DFT results

Br2 I1 Rb1 (space group C2/m) by HSE => volume of the unit cell (8 atoms) 319.1 Å³
CdSbP (space group C2) by HSE06+D3 => cell volume V 299.6 Å³, number of atoms in the cell 12
Ni1 Pt1 Si2 Ta2 (space group P4̄m2) by r²SCAN => unit-cell volume (Z = 1) 97.85 Å³, volume per atom 16.31 Å³
C2 Cr2 Ga1 Ti1 (space group P6₃/mmc) by r²SCAN => unit cell volume (Z = 2) 136.1 Å³
Cu3 O4 V1 (space group I4̄2m) by PBE0 => cell volume V 189.4 Å³, number of atoms in the cell 16
B4 Rh1 Y1 (space group Cmmm) by r²SCAN => unit cell volume 244.6 Å³, number of atoms in the cell 24
Cu1 Ta1 (space group Cmcm) by HSE03 => unit cell volume (Z = 4) 120.4 Å³
In2 Se1 Sn1 (space group I4̄2d) by r2SCAN+rVV10 => conventional cell volume 522.2 Å³, number of formula units Z 4, volume per atom 32.64 Å³
C1 V2 (space group P3̄m1) by GGA-PBEsol => volume of the unit cell (Z = 1) 31.71 Å³
face-centered cubic Ru by GGA-PBE => volume of the unit cell 55.32 Å³, number of atoms in the cell 4
Lu1 Na1 S2 (space group C2/m) by r²SCAN => cell volume (24 atoms) 508.3 Å³
Ti2VP3O14 (space group R-3) by r2SCAN+U => volume of the unit cell (hexagonal axes) 1654 Å³, number of atoms in the cell 120